Computed values

[r2SCAN, under hydrostatic pressure] half-Heusler LiCdAs (F-43m): bulk modulus from hydrostatic compression = 52.5 GPa